r²SCAN+rVV10 predicts that LiBiTiO4 (P2/c) has a magnetic moment of 0.00 μB/formula unit.
DFT-r2SCAN gives VCuTlCs₂Te₄ (Pna2₁) (remark: the magnetic order is undecided) a magnetic moment of 1.00 μB/formula unit.
DFT-PBEsol gives Au₅Mn (Cmmm) (remark: other calculations of this phase find no net moment) a magnetic moment of 4.32 μB/formula unit.
DFT-r2SCAN predicts that SnCuCs₂TeSe₃ (Cm) (remark: another spin order may be lower) has a magnetic moment of 1.00 μB/formula unit.
MS2 predicts that CoNaK₂F₆ (F4̄3m) (remark: another spin order may be lower) has a magnetic moment of 4.0 μB/formula unit.
DFT-r2SCAN predicts that DyAgAs2 (P4/nmm) (remark: 4f moments left out) has a magnetic moment of 0.00 μB/formula unit.
DFT-r2SCAN predicts that Cr₂VO₆ (P4₂/mnm) has a magnetic moment of 5.00 μB/formula unit.
r²SCAN0 gives L12 IrMn₃ (Pm3̄m) a magnetic moment of 4.18 μB/formula unit.
DFT-r2SCAN gives BiSb₇O₁₉ (Pc) a magnetic moment of 0.00 μB/formula unit.
DFT-r2SCAN predicts that Nb₂Ag₅KO₈ (P4̄) has a magnetic moment of 0.00 μB/formula unit.
HSE06+D3(BJ)-ATM gives VTiO₄ (C2/c) (remark: another spin order may be lower) a magnetic moment of 1.00 μB/formula unit.
r²SCAN+rVV10 gives Bi₃SmS₆ (P2₁/m) (remark: 4f moments left out) a magnetic moment of 0.00 μB/formula unit.